First-principles data

With r²SCAN, we obtain for CuAs2O6 (space group C2/m, #12) a magnetic moment of 0.00 μB per formula unit.
Calculations on InAlCo2 (space group P-3m1, #164) with r²SCAN (remark: doubtful: the cells may be in different spin or electronic states, so their differences needn't come from the stated change; another spin order may be lower) yield a magnetic moment of 0.74 μB per formula unit.
Calculations on SnZnAsP (space group I2_12_12_1, #24) with r²SCAN yield a magnetic moment of 0.00 μB per formula unit.
With r2SCAN+rVV10, we obtain for HgBe3O4 (space group Cm) a magnetic moment of 0.00 μB per formula unit.
With r²SCAN, we obtain for Co3Ni2Ag (space group P4/mmm, #123) (remark: another spin order may be lower) a magnetic moment of 7.03 μB per formula unit.
With rev-vdW-DF2, we obtain for Nb2NCl2 (space group R-3m) a magnetic moment of 0.00 μB per formula unit.
Calculations on Cd12Hg2GdLiS16 (space group Cm, #8) with r2SCAN+rVV10 (remark: the magnetic order is undecided) yield a magnetic moment of 7.00 μB per formula unit.
Calculations on FeAlF5 (space group Immm) with PBEsol+U (remark: other calculations of this phase find no net moment) yield a magnetic moment of 4.00 μB per formula unit.